First-principles data

Formula & Symmetry & Theory & Result \\
\hline
SbAs & R3m & r2SCAN+D4 & unit cell volume (hexagonal axes) 155.6 Å³; number of formula units Z 3 \\
HfSi$_{2}$CGe$_{2}$ & P3m1 & DFT (PBEsol) & unit cell volume 96.82 Å³; number of atoms in the cell 6; volume per atom 16.14 Å³ \\
Cs$_{2}$PdH$_{4}$ & P4$_{2}$/mnm & HSE06 hybrid DFT & unit cell volume (Z = 2) 348.6 Å³ \\
Y$_{2}$ScInN$_{4}$ & I-4m2 & DFT (PBEsol) & unit cell volume 210.7 Å³; number of atoms in the cell 16 \\
Zr$_{4}$MnFe$_{3}$ & P4/mmm & r2SCAN meta-GGA & unit cell volume 137.0 Å³; number of atoms in the cell 8 \\
BaSrAl & Cmcm & r2SCAN meta-GGA & unit cell volume (Z = 4) 535.7 Å³ \\
Sr2Ag2CoO2Se2 & I4/mmm & SevenNet-l3i5 (machine-learned potential) & unit cell volume (Z = 2) 336.0 Å³; volume per atom 18.67 Å³ \\
CuFe2Se4 & Fd-3m & SevenNet-l3i5 (machine-learned potential) & unit cell volume (56 atoms) 1032 Å³ \\
Ta$_{5}$Au$_{3}$ & P4/mmm & HSE06 hybrid DFT & unit cell volume 140.0 Å³; number of formula units Z 1 \\
Ba3La2Ge2Se4 & R3m & r2SCAN+rVV10 & unit cell volume (hexagonal axes, Z = 3) 1013 Å³; volume per atom 30.71 Å³ \\
Ag$_{5}$CdGe$_{2}$ & Pmm2 & PET-OMAD-S (machine-learned potential) & unit cell volume 138.3 Å³; number of atoms in the cell 8 \\
YNiAl & P-62m & r2SCAN meta-GGA & unit cell volume 162.3 Å³; number of atoms in the cell 9 \\
Ta$_{2}$Nb$_{2}$Ru$_{5}$ & Immm & HSE12 & unit cell volume 275.9 Å³; number of formula units Z 2 \\
As$_{4}$SO$_{3}$ & P1 & r2SCAN+D3(BJ) & unit cell volume (Z = 1) 149.8 Å³ \\
Mg$_{4}$RhCd$_{2}$Ag & R-3m & r2SCAN meta-GGA & unit cell volume (hexagonal axes, Z = 3) 433.5 Å³ \\
WP & P-6m2 & DFT (PBEsol) & unit cell volume 28.59 Å³; number of atoms in the cell 2 \\
Ba3MnO5 & I4/mcm & r2SCAN+U & unit cell volume (36 atoms) 623.5 Å³; volume per atom 17.32 Å³ \\
ZrTiSi$_{2}$O$_{8}$ & P3 & DFT (PBE) & unit cell volume 238.2 Å³; number of atoms in the cell 12 \\
Li4CTe6O & P-62m & PBE+D3 & unit cell volume (12 atoms) 276.5 Å³ \\
La$_{2}$Mg$_{3}$Ge$_{3}$ & P2/m & r2SCAN meta-GGA & unit cell volume 808.3 Å³; number of atoms in the cell 32; volume per atom 25.26 Å³ \\
orthorhombic PdS$_{2}$ & Pbca & rVV10 & unit cell volume (12 atoms) 237.4 Å³; volume per atom 19.78 Å³ \\
TiSiC$_{2}$ & P6$_{3}$mc & DFT (PBEsol) & unit cell volume 92.69 Å³; number of formula units Z 2; volume per atom 11.59 Å³ \\
W$_{3}$Ni & Pm-3m & SCAN & unit cell volume (Z = 1) 56.75 Å³ \\
TaIrO$_{4}$ & P2$_{1}$/c & DFT (PBEsol) & unit cell volume 121.6 Å³; number of formula units Z 2 \\